Computed values

Holes in NaH [Fm-3m] was studied in HSE06 with spin–orbit coupling, where its Seebeck coefficient α for a doping density of 1e+18/cm³ at 300 K equals 734 μV K⁻¹, its Seebeck coefficient α for a doping density of 1e+19/cm³ at 300 K equals 536 μV K⁻¹, its Seebeck coefficient α for a doping density of 1e+20/cm³ at 300 K equals 340 μV K⁻¹ and its Seebeck coefficient α for a doping density of 1e+21/cm³ at 300 K equals 165 μV K⁻¹.
Holes in yttrium metaphosphate (YP$_{3}$O$_{9}$) [Cc, monoclinic] was studied in r2SCAN with spin–orbit coupling (remark: The holes are so heavy that they may hop rather than move in bands, which the calculation assumes), where its Seebeck coefficient α for a doping density of 1e+18/cm³ at 300 K equals 740 μV K⁻¹, its Seebeck coefficient α for a doping density of 1e+19/cm³ at 300 K equals 542 μV K⁻¹, its Seebeck coefficient α for a doping density of 1e+20/cm³ at 300 K equals 344 μV K⁻¹ and its Seebeck coefficient α for a doping density of 1e+21/cm³ at 300 K equals 147 μV K⁻¹.
Within r2SCAN with spin–orbit coupling, holes in ordered In$_{0.2}$Al$_{0.8}$Sb [Imm2, orthorhombic] is found to have a Seebeck coefficient α for a doping density of 1e+18/cm³ at 300 K of 394 μV K⁻¹, a Seebeck coefficient α for a doping density of 1e+19/cm³ at 300 K of 218 μV K⁻¹, a Seebeck coefficient α for a doping density of 1e+20/cm³ at 300 K of 93 μV K⁻¹ and a Seebeck coefficient α for a doping density of 1e+21/cm³ at 300 K of 23 μV K⁻¹.
Within HSE06 with spin–orbit coupling, holes in InBiSe$_{3}$ [R3m, rhombohedral] is found to have a Seebeck coefficient α for a doping density of 1e+18/cm³ at 300 K of 396 μV K⁻¹, a Seebeck coefficient α for a doping density of 1e+19/cm³ at 300 K of 200 μV K⁻¹, a Seebeck coefficient α for a doping density of 1e+20/cm³ at 300 K of 70 μV K⁻¹ and a Seebeck coefficient α for a doping density of 1e+21/cm³ at 300 K of 44 μV K⁻¹.
Electrons in SrGe(PO4)2 [C2/c] was studied in HSE06 with spin–orbit coupling, where its Seebeck coefficient α for a doping density of 1e+18/cm³ at 300 K equals -433 μV K⁻¹, its Seebeck coefficient α for a doping density of 1e+19/cm³ at 300 K equals -241 μV K⁻¹, its Seebeck coefficient α for a doping density of 1e+20/cm³ at 300 K equals -86 μV K⁻¹ and its Seebeck coefficient α for a doping density of 1e+21/cm³ at 300 K equals -46 μV K⁻¹.
Within HSE06 with spin–orbit coupling, CB electrons in B2 RuZr [Pm-3m, cubic] is found to have a Seebeck coefficient α for a doping density of 1e+18/cm³ at 300 K of 5 μV K⁻¹, a Seebeck coefficient α for a doping density of 1e+19/cm³ at 300 K of 5 μV K⁻¹, a Seebeck coefficient α for a doping density of 1e+20/cm³ at 300 K of 5 μV K⁻¹ and a Seebeck coefficient α for a doping density of 1e+21/cm³ at 300 K of 5 μV K⁻¹.
Within HSE06 with spin–orbit coupling, CB electrons in CuSrSbTe$_{3}$ [P2$_{1}$/m, monoclinic] is found to have a Seebeck coefficient α for a doping density of 1e+18/cm³ at 300 K of -386 μV K⁻¹, a Seebeck coefficient α for a doping density of 1e+19/cm³ at 300 K of -198 μV K⁻¹, a Seebeck coefficient α for a doping density of 1e+20/cm³ at 300 K of -64 μV K⁻¹ and a Seebeck coefficient α for a doping density of 1e+21/cm³ at 300 K of -24 μV K⁻¹.
Within r2SCAN with spin–orbit coupling, holes in Al$_{3}$BC [P6$_{3}$/mmc, hexagonal] (remark: The undoped crystal's own electrons and holes change the coefficient by 10 μV/K or more up to 10¹⁸ per cm³ at 600 K and up to 10¹⁹ at 900 K, and the second set's often at heavier doping and lower temperature too. Those values hang on the gap, and on giving electrons and holes the same relaxation time. r2SCAN usually makes a gap too narrow. HSE06 gives these bands a gap of 0.99 eV) is found to have a Seebeck coefficient α for a doping density of 1e+18/cm³ at 300 K of 533 μV K⁻¹, a Seebeck coefficient α for a doping density of 1e+19/cm³ at 300 K of 336 μV K⁻¹, a Seebeck coefficient α for a doping density of 1e+20/cm³ at 300 K of 155 μV K⁻¹ and a Seebeck coefficient α for a doping density of 1e+21/cm³ at 300 K of 39 μV K⁻¹.
Within r2SCAN with spin–orbit coupling, holes in AgPN$_{2}$ [I-42d, tetragonal] is found to have a Seebeck coefficient α for a doping density of 1e+18/cm³ at 300 K of 616 μV K⁻¹, a Seebeck coefficient α for a doping density of 1e+19/cm³ at 300 K of 419 μV K⁻¹, a Seebeck coefficient α for a doping density of 1e+20/cm³ at 300 K of 231 μV K⁻¹ and a Seebeck coefficient α for a doping density of 1e+21/cm³ at 300 K of 114 μV K⁻¹.
Holes in Mg2CdO3 [Cc] was studied in r2SCAN with spin–orbit coupling, where its Seebeck coefficient α for a doping density of 1e+18/cm³ at 300 K equals 736 μV K⁻¹, its Seebeck coefficient α for a doping density of 1e+19/cm³ at 300 K equals 538 μV K⁻¹, its Seebeck coefficient α for a doping density of 1e+20/cm³ at 300 K equals 341 μV K⁻¹ and its Seebeck coefficient α for a doping density of 1e+21/cm³ at 300 K equals 154 μV K⁻¹.
Holes in ordered Ba$_{0.2}$Sr$_{0.8}$S [Immm, orthorhombic] was studied in HSE06 with spin–orbit coupling, where its Seebeck coefficient α for a doping density of 1e+18/cm³ at 300 K equals 546 μV K⁻¹, its Seebeck coefficient α for a doping density of 1e+19/cm³ at 300 K equals 350 μV K⁻¹, its Seebeck coefficient α for a doping density of 1e+20/cm³ at 300 K equals 178 μV K⁻¹ and its Seebeck coefficient α for a doping density of 1e+21/cm³ at 300 K equals 87 μV K⁻¹.
CB electrons in anhydrite II (calcium sulphate) was studied in HSE06 with spin–orbit coupling, where its Seebeck coefficient α for a doping density of 1e+18/cm³ at 300 K equals -407 μV K⁻¹, its Seebeck coefficient α for a doping density of 1e+19/cm³ at 300 K equals -216 μV K⁻¹ and its Seebeck coefficient α for a doping density of 1e+20/cm³ at 300 K equals -69 μV K⁻¹.
Within r2SCAN with spin–orbit coupling, CB electrons in rhombohedral BTO is found to have a Seebeck coefficient α for a doping density of 1e+18/cm³ at 300 K of -662 μV K⁻¹, a Seebeck coefficient α for a doping density of 1e+19/cm³ at 300 K of -464 μV K⁻¹, a Seebeck coefficient α for a doping density of 1e+20/cm³ at 300 K of -272 μV K⁻¹ and a Seebeck coefficient α for a doping density of 1e+21/cm³ at 300 K of -118 μV K⁻¹.
CB electrons in CdAg$_{2}$GeS$_{4}$ [I-42m, tetragonal] was studied in HSE06 with spin–orbit coupling, where its Seebeck coefficient α for a doping density of 1e+18/cm³ at 300 K equals -280 μV K⁻¹, its Seebeck coefficient α for a doping density of 1e+19/cm³ at 300 K equals -111 μV K⁻¹ and its Seebeck coefficient α for a doping density of 1e+20/cm³ at 300 K equals -30 μV K⁻¹.
Within r2SCAN with spin–orbit coupling, electrons in Sr2ZnWO6 [P21/c] is found to have a Seebeck coefficient α for a doping density of 1e+18/cm³ at 300 K of -695 μV K⁻¹, a Seebeck coefficient α for a doping density of 1e+19/cm³ at 300 K of -498 μV K⁻¹, a Seebeck coefficient α for a doping density of 1e+20/cm³ at 300 K of -307 μV K⁻¹ and a Seebeck coefficient α for a doping density of 1e+21/cm³ at 300 K of -146 μV K⁻¹.
Holes in RuTaAs [F-43m, cubic] was studied in HSE06 with spin–orbit coupling, where its Seebeck coefficient α for a doping density of 1e+18/cm³ at 300 K equals 578 μV K⁻¹, its Seebeck coefficient α for a doping density of 1e+19/cm³ at 300 K equals 382 μV K⁻¹, its Seebeck coefficient α for a doping density of 1e+20/cm³ at 300 K equals 200 μV K⁻¹ and its Seebeck coefficient α for a doping density of 1e+21/cm³ at 300 K equals 74 μV K⁻¹.